Simulation summary

* tetragonal SrWO<sub>4</sub> (strontium tungstate) in P4/nbm: r²SCAN shear modulus 37 GPa, Young's modulus 94 GPa
* rhombohedral Zr<sub>2</sub>InN in R-3m: r²SCAN shear modulus 77.3 GPa, Young's modulus 196 GPa, Poisson ratio 0.27, density 7.39 g/cm³, hydrostatic bulk modulus 139 GPa, universal anisotropy index 0.62; vs measured: Zr2InN (P63/mmc): density 7.53 g/cm³ (theoretical density from lattice parameters)
* orthorhombic TaNbRhPt in Pmmm: r²SCAN shear modulus 107 GPa, Young's modulus 281 GPa, Poisson ratio 0.32, density 15 g/cm³, hydrostatic bulk modulus 253 GPa, universal anisotropy index 1.6
* monoclinic C<sub>10</sub>H<sub>22</sub>N<sub>4</sub>O<sub>10</sub> in C2: r²SCAN+rVV10 shear modulus 7.4 GPa, Young's modulus 20.6 GPa, Poisson ratio 0.39, density 1.53 g/cm³, hydrostatic bulk modulus 29.9 GPa, universal anisotropy index 5.9
* rhombohedral NiSnF<sub>6</sub> in R-3: r²SCAN+U shear modulus 31.5 GPa, Young's modulus 70.2 GPa, Poisson ratio 0.11, density 4.67 g/cm³, hydrostatic bulk modulus 25.7 GPa, universal anisotropy index 3.1
* monoclinic La<sub>4</sub>RhPt<sub>2</sub> in C2/m: r²SCAN shear modulus 15.1 GPa, Young's modulus 40.9 GPa, Poisson ratio 0.35, density 8.49 g/cm³, hydrostatic bulk modulus 44.1 GPa, universal anisotropy index 0.96
* Fe2Ga3 in P-3m1: r²SCAN shear modulus 60 GPa, Young's modulus 152 GPa
* monoclinic Sr<sub>2</sub>BiRhO<sub>6</sub> in C2/m: r²SCAN shear modulus 38.6 GPa, Young's modulus 106 GPa, Poisson ratio 0.37, density 7.18 g/cm³, hydrostatic bulk modulus 138 GPa, universal anisotropy index 3.0
* cubic InGa<sub>3</sub>Sb<sub>4</sub> in P-43m: r²SCAN+rVV10 shear modulus 30.5 GPa, Young's modulus 76.7 GPa, Poisson ratio 0.26, density 5.62 g/cm³, hydrostatic bulk modulus 52.8 GPa, universal anisotropy index 0.45
* monoclinic C<sub>6</sub>H<sub>6</sub>IKO<sub>4</sub>S in P2<sub>1</sub>/c: r²SCAN+rVV10 shear modulus 6.7 GPa, Young's modulus 17.2 GPa, Poisson ratio 0.28, density 2.34 g/cm³, hydrostatic bulk modulus 12.2 GPa, universal anisotropy index 1.3
* monoclinic BaSr<sub>6</sub>Zn<sub>2</sub> in C2/m: r²SCAN shear modulus 9.8 GPa, Young's modulus 23.9 GPa, Poisson ratio 0.23, density 3.27 g/cm³, hydrostatic bulk modulus 14.5 GPa, universal anisotropy index 0.28
* cubic MgIn<sub>5</sub>S<sub>8</sub> in F-43m: r²SCAN shear modulus 17.7 GPa, Young's modulus 48.8 GPa, Poisson ratio 0.38, density 4.37 g/cm³, hydrostatic bulk modulus 66.6 GPa, universal anisotropy index 1.4
* tetragonal Ni<sub>12</sub>Al<sub>11</sub>Si in P4/mmm: r²SCAN shear modulus 85 GPa, Young's modulus 221 GPa
* Sr5Ca2 in C2/c: r²SCAN shear modulus 7.1 GPa, Young's modulus 18.2 GPa, Poisson ratio 0.27, density 2.34 g/cm³, hydrostatic bulk modulus 13.4 GPa, universal anisotropy index 1.0
* orthorhombic Fe<sub>5</sub>Rh<sub>6</sub>Zn in Immm: r²SCAN shear modulus 98.3 GPa, Young's modulus 255 GPa, Poisson ratio 0.30, density 9.94 g/cm³, hydrostatic bulk modulus 212 GPa, universal anisotropy index 0.27
* orthorhombic Fe<sub>3</sub>Co<sub>9</sub>Si<sub>4</sub> in Cmmm: r²SCAN shear modulus 119 GPa, Young's modulus 306 GPa
* rhombohedral BiCd<sub>2</sub>SbI<sub>4</sub> in R3m: r²SCAN+rVV10 shear modulus 10 GPa, Young's modulus 25 GPa
* orthorhombic CaMnSnO<sub>4</sub> in Pmc2<sub>1</sub>: r²SCAN+U shear modulus 70 GPa, Young's modulus 181 GPa
* La3Pd2CuAl3 in P-62m: r²SCAN shear modulus 34.5 GPa, Young's modulus 90.2 GPa, Poisson ratio 0.31, density 6.54 g/cm³, hydrostatic bulk modulus 76.4 GPa, universal anisotropy index 0.60
* orthorhombic TiCoPt in Cmcm: r²SCAN shear modulus 76.3 GPa, Young's modulus 202 GPa, Poisson ratio 0.32, density 12.2 g/cm³, hydrostatic bulk modulus 190 GPa, universal anisotropy index 0.64
* monoclinic Li<sub>3</sub>Cr<sub>2</sub>VO<sub>6</sub> in C2/m: r²SCAN+U shear modulus 82 GPa, Young's modulus 205 GPa
* monoclinic HfTi<sub>2</sub>Se<sub>4</sub> in C2/m: r²SCAN shear modulus 41.4 GPa, Young's modulus 103 GPa, Poisson ratio 0.24, density 6.64 g/cm³, hydrostatic bulk modulus 64.2 GPa, universal anisotropy index 0.43
* Y8C3Se3S in R-3m: r²SCAN shear modulus 64.3 GPa, Young's modulus 156 GPa, Poisson ratio 0.22, density 5.25 g/cm³, hydrostatic bulk modulus 91.6 GPa, universal anisotropy index 0.20
* tetragonal BaZnTiSe<sub>4</sub> in P4/nbm: r²SCAN+rVV10 shear modulus 17.6 GPa, Young's modulus 44.5 GPa, Poisson ratio 0.27, density 4.62 g/cm³, hydrostatic bulk modulus 31.4 GPa, universal anisotropy index 0.26
* hexagonal CaRh<sub>3</sub>GaGe in P-6m2: r²SCAN shear modulus 74.0 GPa, Young's modulus 190 GPa, Poisson ratio 0.28, density 7.95 g/cm³, hydrostatic bulk modulus 142 GPa, universal anisotropy index 0.16
* LaAuTeS in R-3m: r²SCAN+rVV10 shear modulus 11.7 GPa, Young's modulus 32.3 GPa, Poisson ratio 0.38, density 7.28 g/cm³, hydrostatic bulk modulus 38.4 GPa, universal anisotropy index 3.3
* cubic Li<sub>2</sub>ZnGe in F-43m: r²SCAN shear modulus 48.9 GPa, Young's modulus 114 GPa, Poisson ratio 0.16, density 4.45 g/cm³, hydrostatic bulk modulus 56.2 GPa, universal anisotropy index 0.95; vs measured: Li2ZnGe (low-temperature β, Li2ZnSi type, P-3m1): density 3.77 g/cm³ (X-ray density, X-ray diffraction)
* monoclinic BaSr<sub>2</sub>Al<sub>2</sub>P<sub>4</sub> in C2/m: r²SCAN+rVV10 shear modulus 24.5 GPa, Young's modulus 60.6 GPa, Poisson ratio 0.24, density 3.33 g/cm³, hydrostatic bulk modulus 33.6 GPa, universal anisotropy index 1.6
* hexagonal BaRh<sub>3</sub>Ga<sub>2</sub> in P6/mmm: r²SCAN shear modulus 61.6 GPa, Young's modulus 159 GPa, Poisson ratio 0.29, density 8.85 g/cm³, hydrostatic bulk modulus 125 GPa, universal anisotropy index 0.18
* tetragonal LiGaO<sub>2</sub> (lithium gallate) in I-42d: r²SCAN shear modulus 48 GPa, Young's modulus 125 GPa
* rhombohedral Ba<sub>2</sub>AgAs in R-3m: r²SCAN+rVV10 shear modulus 12.7 GPa, Young's modulus 32.3 GPa, Poisson ratio 0.27, density 4.87 g/cm³, hydrostatic bulk modulus 22.9 GPa, universal anisotropy index 1.7
* triclinic BaAg<sub>2</sub>SiTeS<sub>3</sub> in P1: r²SCAN+rVV10 shear modulus 16.0 GPa, Young's modulus 42.1 GPa, Poisson ratio 0.31, density 5.07 g/cm³, hydrostatic bulk modulus 34.9 GPa, universal anisotropy index 1.1